Simulation summary

Q: What does HSE give for In incorporated on the Ga sublattice (InGa) in GaAu2BaGe (space group I-4m2, #119) (20% In)?
A: The DOS within ~0.4 eV of E_F is 0.409 states/eV per atom.

Q: What does r²SCAN give for a neutral In vacancy (VIn) in In2Ni6N (space group P4/mmm, #123) (36-atom cell)?
A: The DOS within ~0.4 eV of E_F is 0.780 states/eV per atom.

Task: estimate the r²SCAN result for a neutral Rh vacancy (VRh) in Rh3Ti4 (space group R-3, #148) (28-atom cell).
Answer: DOS within ~0.4 eV of E_F 0.946 states/eV per atom

Task: estimate the GGA-PBEsol result for AlGa2Co3 (space group P4/mmm, #123).
Answer: DOS within ~0.4 eV of E_F 0.588 states/eV per atom

Q: What does r²SCAN give for Cl incorporated on the N sublattice (ClN) in PdMn7N2 (space group P4/mmm, #123) (1 in 8)?
A: The DOS within ~0.4 eV of E_F is 0.508 states/eV per atom, the spin polarization ratio near the Fermi energy is -54.87 % and the largest on-site spin moment is 4.051 μB.

Task: estimate the vdW-DF2 result for Al7Ni2Co3Pt2 (space group P2/m, #10) (+3% shear strain between [010] and [100]).
Answer: DOS within ~0.4 eV of E_F 0.501 states/eV per atom, spin polarization ratio near the Fermi energy -10.88 % and largest on-site spin moment 0.717 μB

Task: estimate the r²SCAN result for Ti3C2Si (space group P63/mmc) (at 3 GPa).
Answer: DOS within ~0.4 eV of E_F 0.297 states/eV per atom

Task: estimate the HSE result for Cu incorporated on the Ni sublattice (CuNi) (next to 8 Ni and 4 Ti) in Ni6TiGe (space group P4/mmm, #123) (1 in 24).
Answer: DOS within ~0.4 eV of E_F 0.228 states/eV per atom

Q: What does TM give for MoWNbTa (space group P4/nmm, #129)?
A: The DOS within ~0.4 eV of E_F is 0.766 states/eV per atom.

Task: estimate the optB88-vdW result for a neutral Si vacancy (VSi) (next to 1 Ni, 3 Si and 3 Ti) in Ni2TiSi6 (space group P-3m1, #164) (36-atom cell).
Answer: DOS within ~0.4 eV of E_F 0.351 states/eV per atom

Task: estimate the r²SCAN result for WPbO3 (space group Cmmm, #65).
Answer: DOS within ~0.4 eV of E_F 0.412 states/eV per atom

Task: estimate the HSE result for IrRuBaGe2 (space group F222, #22).
Answer: DOS within ~0.4 eV of E_F 0.303 states/eV per atom

Task: estimate the r2SCAN+SOC result for Sc19SbGe12 (space group P312).
Answer: DOS within ~0.4 eV of E_F 0.591 states/eV per atom

Task: estimate the r2SCAN+D3(BJ) result for W3NbS7Se (space group P3m1, #156).
Answer: DOS within ~0.4 eV of E_F 0.203 states/eV per atom

Q: What does SCAN give for ThCr2Si2-type Co2LaSi2?
A: The DOS within ~0.4 eV of E_F is 0.662 states/eV per atom.

Q: What does GGA-PBEsol give for In3Pd2 (space group P-3m1, #164)?
A: The DOS within ~0.4 eV of E_F is 0.282 states/eV per atom.